First-principles data

[r²SCAN+rVV10] Pa₂LiRb₃Te₆ (C2/m, No. 12): nearest-neighbour Pa–Te distance = 3.10 Å, nearest-neighbour Li–Te distance = 3.16 Å, nearest-neighbour Rb–Te distance = 3.60 Å
[r²SCAN+rVV10] BaF₂(111)/Ag₃AsS₄(010) junction: work of interfacial separation = 0.300 J/m², smallest cross-interface atomic separation = 2.38 Å, interfacial dipole = -0.505 eV
[r²SCAN] Pt₃Pd₂Ti₄ (C2/m, No. 12): product of resistivity and electron mean free path along the least favourable axis = 35.8 ×10⁻¹⁶ Ω m²
[HSE06+D3(BJ)] TiSTe (P2/m, No. 10), 2D sheet, 4 layers (remark: doubtful): workfunction = 5.09 eV
[r²SCAN+rVV10] SnGaAgS₄ (I-4, No. 82): electron effective mass in the ab plane = 0.25 mₑ, electron effective mass along the c axis = 0.32 mₑ
[Boltzmann equation in r²SCAN] Mn₈Cd₄Se₃S₉ (P-4m2, No. 115), temperature: 300 (remark: without scattering by spins): average κL at 300 K (BTE, r2SCAN) = 4.30 W/(m K), lattice thermal conductivity along the least conductive direction at 300 K (r2SCAN) = 2.75 W/(m K), ratio of the largest to the smallest principal lattice thermal conductivity at 300 K calculated with r2SCAN = 1.8
[GGA-PBEsol] Hf2Zr2Co4ZnCd (C2): enthalpy of formation = -0.31 eV/atom
[HSE06+SOC] Ga₃AgAs₂Se₂ (P-4m2, No. 115), hole carriers: peak relaxation-time-normalized power factor at 300 K = 8.2 ×10¹⁰ W/(m K² s), peak relaxation-time-normalized power factor at 600 K = 22 ×10¹⁰ W/(m K² s), peak relaxation-time-normalized power factor at 900 K = 38 ×10¹⁰ W/(m K² s)
[r²SCAN] AlPd₅Ta (P4/mmm, No. 123): EFG Vzz (Ta) = 3.21 ×10²¹ V/m², asymmetry parameter η of the Ta EFG tensor = 0.00, magnitude of e²qQ/h at the Ta site = 246 MHz, frequency of the uppermost Ta NQR line = 52.7 MHz, EFG Vzz (Al) = -0.22 ×10²¹ V/m², asymmetry parameter η of the Al EFG tensor = 0.00
[r²SCAN+rVV10] SmRb₃P₂S₈ (P2₁, No. 4): Pugh's ductility index (B/G) = 2.10, longitudinal wave speed cL = 3.32 km/s, shear sound velocity = 1.79 km/s, average sound velocity = 2.00 km/s, TD = 200 K, minimal lattice thermal conductivity (k_min) = 0.43 W/(m K)
[GGA-PBEsol] PdPb2 (I4/mcm), (100) surface, 10.3 Å film (remark: doubtful): D(E) averaged from about 0.2 eV below to about 0.2 eV above EF = 0.616 states/eV per atom
[RPBE] CoMnGe (11-20) surface (P6₃mc, No. 186), slab: large: O adsorption energy (RPBE) = -0.431 eV
[r²SCAN] InCa₃Na₃P₄ (P6₃mc, No. 186): E_hull = 5 meV atom⁻¹, cohesion energy = 3.23 eV/atom, ρ_calc = 2.64 g cm⁻³ [expt.: InCa3Na3P4 (phase not stated): density 2.62 g/cm³ (200 K, hexagonal, X-ray density)]
[r²SCAN] Nb2Co2GeSi (Pmc21), at 12 GPa: longest Nb bond length in the first coordination shell = 2.891 Å, dilatation ΔV/V = -4.672 %
[HSE] 4H-SiC (P63mc), F on C's site next to Ti on Si's site: total spin moment for q = +3 = 0 Bohr magnetons, total spin moment for q = +1 = 0 Bohr magnetons, total spin moment for q = 0 = 1 Bohr magnetons, total spin moment for q = -1 = 0 Bohr magnetons
[r²SCAN] Ga₅Pd₅Y₂ (Pmmm, No. 47) (remark: metallic, and in good metals electrons carry most of the heat): Pugh's ductility index (B/G) = 2.57, longitudinal wave speed cL = 4.75 km/s, shear sound velocity = 2.40 km/s, average sound velocity = 2.69 km/s, TD = 310 K, minimal lattice thermal conductivity (k_min) = 0.79 W/(m K)